hybrid DFT (HSE06) gives the (1 1 0) facet of schafarzikite-type MnO4Sb2 (top layer O, then Sb and O, from the bulk band edges) a surface electron affinity (EA) of 3.56 eV.
DFT (r2SCAN) predicts that the (0 1 0) facet of double perovskite tricalcium tungstate (top layer O, then O and CaO, from the bulk band edges) has a surface electron affinity (EA) of 2.97 eV.
r²SCAN+U predicts that the (1 0 -1) facet of Ca2MnO6W (P2_1/c, no. 14) (top layer O, then O, O and Ca, from the bulk band edges) has a surface electron affinity (EA) of 3.22 eV.
r²SCAN+rVV10 predicts that the (1 1 2) facet of Ba4OP2 (I4/mmm, no. 139) (top layer a half layer of O, then P, from the bulk band edges) has a surface electron affinity (EA) of 2.24 eV.
r²SCAN+rVV10 gives the (100) surface of Cd3Zn2Se2Te3 (Imm2) (8.7 Å film) a surface electron affinity (EA) of 3.77 eV.
hybrid DFT (HSE06) predicts that the (100) surface of La2SiO5 (P21/c) (ending in O over La, from the bulk band edges) has a surface electron affinity (EA) of -0.26 eV.
DFT (r2SCAN) gives the (1 1 0) facet of BaO6PbSi2 (Cmcm, no. 63) (top layer Pb, then 2 O, from the bulk band edges) a surface electron affinity (EA) of 1.58 eV.
hybrid DFT (HSE06) gives the (11-20) facet of AgLa3S7Sn (P6_3, no. 173) (top layer La, then S, from the bulk band edges) a surface electron affinity (EA) of 1.89 eV.
DFT (r2SCAN) gives the (1 1 0) facet of Ag2Al2S3Te (C2, no. 5) (top layer Te, then Al, from the bulk band edges) a surface electron affinity (EA) of 3.97 eV.
HISS gives the (110) surface of Cs2KIrF6 (Fm-3m) (9.6 Å film) a surface electron affinity (EA) of 1.52 eV.
DFT (r2SCAN) predicts that the (100) surface of YSc2Sb3 (I4/mmm) (4.2 Å film) has a surface electron affinity (EA) of 3.91 eV.
DFT-PBEsol gives the (11-20) facet of I3InSn (R-3, no. 148) (d_slab = 8.0 Å) a surface electron affinity (EA) of 3.65 eV.
hybrid DFT (HSE06) gives the (2 1 1) facet of N12P6TeZn4 (I-43m, no. 217) (top layer a half layer of N, then N, from the bulk band edges) a surface electron affinity (EA) of 1.49 eV.
HISS gives a nanosheet of Ac2Br2Si (P-3m1, no. 164) (3 ML) a surface electron affinity (EA) of 4.06 eV.
hybrid DFT (HSE06) predicts that the (1 1 0) facet of MgNa2O8P2Sr (C2/c, no. 15) (top layer O (out of NaPO2), then O, NaPO, NaPO (out of NaPO2) and O, from the bulk band edges) has a surface electron affinity (EA) of 0.92 eV.
hybrid DFT (HSE06) predicts that the (0 0 1) facet of Cs4O4Pb (P2_1/c, no. 14) (top layer 2 Cs, then O, from the bulk band edges) has a surface electron affinity (EA) of 0.38 eV.
DFT (LDA) gives the point defect Br_I in a sheet of cadmium diiodide (1 out of 24) an electron affinity (EA) of 3.97 eV.
hybrid DFT (HSE06) gives the (01-12) facet of Ba2O6SrW (R-3, no. 148) (top layer O, then 2 Ba, from the bulk band edges) a surface electron affinity (EA) of 0.61 eV.
hybrid DFT (HSE06) gives the (11-20) facet of Mg2O6ScTa (R3, no. 146) (top layer O, then O and O, from the bulk band edges) a surface electron affinity (EA) of 2.09 eV.
DFT (r2SCAN) gives the (0 1 0) facet of BiLuO4 (C2/c, no. 15) (top layer 2 O, then Lu, from the bulk band edges) a surface electron affinity (EA) of 6.80 eV.
hybrid DFT (HSE06) predicts that the (0 1 0) facet of B2BeC2 (Pmmn, no. 59) (top layer Be, then B4C4, from the bulk band edges) has a surface electron affinity (EA) of 3.15 eV.
HSE06+D3(BJ) gives a nanosheet of GaInSe3 (P2_1/m, no. 11) (1 ML) (remark: doubtful) a surface electron affinity (EA) of 4.40 eV.
hybrid DFT (HSE06) gives the (1 0 0) facet of paracostibite (cobalt sulfoantimonide) (top layer SbS, then Co, from the bulk band edges) a surface electron affinity (EA) of 4.01 eV.
hybrid DFT (HSE06) predicts that the (010) surface of SrCa3IrO6 (C2) (ending in Ca2O2 over Ca, from the bulk band edges) has a surface electron affinity (EA) of 2.76 eV.